Crystal, Space group, Method, Result
VWIrPt, "Pmmm, no. 47", WC, computed band gap 0.00 eV
Ir2CuInB, "P4/mmm, no. 123", r²SCAN, permittivity at 633 nm (ε1) 6.8; permittivity at 633 nm (ε2) 15